Crystal	Symmetry	Case	Functional	Remark	Formation energy per atom [eV atom⁻¹]
Pt$_{2}$NiCo$_{7}$	P4/mmm, tetragonal	-	r²SCAN	-	-0.01
scheelite scandium vanadate	-	-	optB88-vdW	doubtful: it includes the strain energy of another functional's geometry	-3.15
ScTiCuAl3	P3m1	1 + 1 superlattice	HSE	doubtful: it includes the strain energy of another functional's geometry	-0.41
Sc$_{4}$In$_{3}$YTe$_{4}$	I4mm, tetragonal	-	PET-OMAD-S (machine-learned potential)	-	-0.55
luzonite Ga$_{0.75}$Al$_{0.25}$As	P$\bar{4}$3m, cubic	-	r²SCAN	-	-0.49
ordered Cs$_{0.5}$Rb$_{0.5}$ZnBi	P4mm, tetragonal	-	optB88-vdW	doubtful: it includes the strain energy of another functional's geometry	-0.32
TeSe$_{5}$	C2, monoclinic	-	r²SCAN	-	0.00
CuZr$_{2}$La	P4mm, tetragonal	-	r²SCAN	-	-0.02
ordered Sc$_{3}$GeTe$_{1.5}$Se$_{0.5}$	C2/m, monoclinic	-	r²SCAN	-	-1.34
AuGeNbO$_{5}$	P3, trigonal	-	r²SCAN	-	-1.87
V$_{4}$WTa$_{3}$Ge$_{4}$	I4mm, tetragonal	-	MACE-MPA-0 (machine-learned potential)	-	-0.27
Bi3SbSe3	P21/m	-	r²SCAN+rVV10	-	-0.24
Ag$_{2}$Ca$_{2}$STeF$_{2}$	P4mm, tetragonal	-	r²SCAN+rVV10	-	-2.17
GaSbO$_{3}$	Pcca, orthorhombic	-	r²SCAN	-	-1.68
SnAuHf$_{4}$N$_{2}$	P$\bar{6}$m2, hexagonal	-	OFR2	-	-1.21
BiAuS$_{2}$	R$\bar{3}$m, rhombohedral	-	PBEsol+D3(BJ)	doubtful: it includes the strain energy of another functional's geometry	-0.22
PbPd$_{2}$Pm	Fm$\bar{3}$m, cubic	-	r²SCAN	-	-0.71
Ga$_{8}$W	I4/mmm, tetragonal	-	GGA-PBEsol	-	0.13
FeTiSbO6	P-31c	-	r²SCAN+U	-	-2.12
PtNiHf$_{4}$	I422, tetragonal	-	r²SCAN	-	-0.56
ZnPt$_{2}$Ba$_{2}$	R$\bar{3}$m, rhombohedral	-	HSE	-	-0.70
Cu$_{2}$Mn$_{2}$YAs$_{2}$Te$_{2}$	P$\bar{3}$m1, trigonal	-	r²SCAN	-	-0.61
V$_{2}$Cr$_{2}$GaSe$_{8}$	Imm2, orthorhombic	-	r²SCAN	-	-0.86
CsHgGaF6	P312	-	SCAN	doubtful: it includes the strain energy of another functional's geometry	-2.49